DFT results

Within r²SCAN, monoclinic Ba$_2$Ga$_2$SiO$_7$ (P2$_1$) (remark: signs depend on the cell's orientation) is found to have a piezoelectric strain coefficient (d34) of -0.3 pC/N and a piezoelectric strain coefficient (d36) of 3.7 pC/N.
Within r²SCAN, tetragonal CuBe$_2$BSe$_4$ (I$\bar{4}$2m) is found to have a density of 4.98 g/cm³, an energy above competing phases of 26 meV/atom and a cohesive energy of 4.03 eV/atom.
Ga20Sn5O39Te (Cm) was studied in r2SCANh, where its calculated band gap with spin-orbit coupling equals 2.62 eV, its density equals 6.01 g/cm³ and its energy above competing phases equals 49 meV/atom.
Within r2SCAN+rVV10, orthorhombic Ba$_2$YMnS$_5$ (Cmc2$_1$) is found to have a shear modulus of 22.6 GPa, a Young's modulus of 58.1 GPa, a Poisson ratio of 0.29, a density of 4.13 g/cm³, a hydrostatic bulk modulus of 43.4 GPa and a universal anisotropy index of 1.1.
Within r²SCAN, KTlH2Cl4 (I422) is found to have a lowest optical phonon at the zone centre (negative if imaginary) of 38.91 cm⁻¹, a mean electronic relative permittivity of 2.998, a long-wavelength refractive index (mean over directions) of 1.731 and a birefringence (extraordinary less ordinary index) of -0.104.
orthorhombic Co$_5$Al$_6$ (Immm) was studied in r²SCAN, where its shear modulus equals 112 GPa and its Young's modulus equals 269 GPa.
Within r²SCAN, tetragonal Ti$_2$RhZn (P4/mmm) is found to have an interband ε2 (3 eV) of 13 and an interband ε2 (5 eV) of 9.3.
Within r²SCAN, orthorhombic SrV$_3$NSe$_4$ (Pmmn) is found to have an energy of formation of -1.30 eV/atom.
Within vdW-DF-cx, orthorhombic La$_3$Rh$_4$Ge$_4$ (Immm) (remark: doubtful: it includes the strain energy of another functional's geometry) is found to have an energy of formation of -0.89 eV/atom.
Within PBEsol+SOC, hexagonal SnTaS$_2$ (P6$_3$/mmc) is found to have a highest phonon energy of 49 meV.
Within r²SCAN, triclinic Ta$_2$NiGe (P$\bar{1}$) is found to have a plasma frequency of 2.69 eV, a rms Fermi velocity of 2.52 ×10⁵ m/s, a resistivity times mean free path of 18.7 ×10⁻¹⁶ Ω m², a lowest plasma frequency of 2.46 eV, a highest plasma frequency of 3.01 eV and a resistivity times mean free path along best axis of 15.3 ×10⁻¹⁶ Ω m².
Within r²SCAN, tetragonal Li$_5$Pt$_2$H$_9$ (I4/mcm) is found to have a mean Bader basin volume (Li) of 3.7 Å³, a mean Bader basin volume (Pt) of 25.9 Å³ and a mean Bader basin volume (H) of 8.4 Å³.
La3Mn2N6 (I4/mmm) (double counting: fixed, bands: r2scan, kelvin: 600) was studied in r2SCAN+DMFT at 600 K with a fixed double counting, where its magnetic ions' share of the states at the poorer edge of the gap by DMFT, taken as 0 if there is no gap or a wide band sets it equals 0.00 % and its mean lasting moment of the Mn atoms by DMFT equals 2.11 μB.
Within r²SCAN, monoclinic Ti$_2$PdIn (P2$_1$/m) is found to have a plasma frequency of 3.22 eV, a rms Fermi velocity of 3.57 ×10⁵ m/s, a resistivity times mean free path of 18.1 ×10⁻¹⁶ Ω m², a lowest plasma frequency of 2.06 eV, a highest plasma frequency of 4.40 eV and a resistivity times mean free path along best axis of 10.3 ×10⁻¹⁶ Ω m².
monoclinic C$_{21}$H$_{17}$NO (P2$_1$) was studied in r2SCAN+rVV10 shifted to the HSE06 gap, where its onset of direct absorption at 1 per μm equals 3.85 eV, its calculated onset above band gap equals 0.17 eV, its onset of direct absorption at 10 per μm equals 3.87 eV, its direct absorption at 589 nm equals 0.00 per μm and its efficiency of an ideal solar cell 0.5 μm thick by direct absorption equals 0.2 %.
Within r²SCAN, the 119Sn Mössbauer spectrum of SrCaSn2O6 (Pmc21) is found to have an isomer shift against CaSnO3 or SnO2 (Sn) of 0.07 mm/s, a quadrupole splitting (Sn) of -0.11 mm/s, a field gradient Vzz (Sn) of 1.19 ×10²¹ V/m² and a field gradient's asymmetry (Sn) of 0.82.